Q: What does r²SCAN give for AuO6Tl3 (space group P-1, no. 2)?
A: The unit cell volume (Z = 1) is 137.2 Å³.

Q: What does GGA-PBEsol give for PbGeTeO6 (space group P312)?
A: The unit cell volume (Z = 1) is 123.5 Å³ and the volume per atom is 13.72 Å³.

Q: What does r²SCAN give for AlIn4P5 (space group Imm2, no. 44)?
A: The cell volume is 491.9 Å³ and the number of formula units Z is 2.

Q: What does r²SCAN give for Ni2Si2TiV (space group P2_1/m, no. 11)?
A: The unit cell volume (Z = 2) is 150.5 Å³ and the volume per atom is 12.54 Å³.

Task: estimate the r²SCAN result for CdPd2Zr (space group Fm-3m, no. 225).
Answer: cell volume V (16 atoms) 281.4 Å³ and volume per atom 17.59 Å³

Q: What does Stillinger-Weber (force field) give for HgTe2Zn (space group R3m, no. 160)?
A: The cell volume (hexagonal axes) is 370.6 Å³ and the number of formula units Z is 3.

Task: estimate the GGA-PBEsol result for Nb3Ti4 (space group R-3m, no. 166).
Answer: unit cell volume (hexagonal axes) 354.1 Å³ and number of atoms in the cell 21

Q: What does GGA-PBEsol give for CsNbO4Rb2 (space group I-42m, no. 121)?
A: The unit cell volume (Z = 2) is 391.3 Å³ and the volume per atom is 24.46 Å³.

Task: estimate the SCAN+rVV10 result for ordered HgSe0.5Te0.5 (space group I-42d, no. 122).
Answer: unit cell volume (16 atoms) 499.9 Å³ and volume per atom 31.24 Å³

Task: estimate the r²SCAN+D4 result for AsSBr (space group P21/c).
Answer: cell volume V 320.4 Å³ and number of formula units Z 4

Task: estimate the r²SCAN result for PPdZn (space group Pnma, no. 62).
Answer: cell volume V (12 atoms) 225.8 Å³

Q: What does r²SCAN give for BaHfP2 (space group R-3m, no. 166)?
A: The unit cell volume (hexagonal axes) is 294.9 Å³ and the number of atoms in the cell is 12.

Q: What does HSE give for V3Pd2Pt (space group P4/mmm)?
A: The cell volume V is 82.58 Å³ and the number of atoms in the cell is 6.

Q: What does GGA-PBE give for Cr2PtRh (space group P4/mmm, no. 123)?
A: The unit-cell volume is 54.96 Å³ and the number of formula units Z is 1.

Q: What does PET-OMat-S (machine-learned potential) give for Cd2Sn2S3Te (space group P3m1)?
A: The cell volume (8 atoms) is 248.1 Å³.

Task: estimate the PET-OMAD-S (machine-learned potential) result for In4BSb2As3 (space group R3m).
Answer: volume of the unit cell (hexagonal axes) 831.9 Å³, number of formula units Z 3 and volume per atom 27.73 Å³